compound	symmetry	theory	softest optical mode frequency at q = 0 (negative if unstable) [1/cm]	mean clamped-ion dielectric constant	static refractive index n(0) averaged over directions	signed birefringence (n$_ε$ − n$_ω$)
LaLiOSe	P4/nmm, tetragonal	r2SCAN	68.51	5.085	2.255	-0.074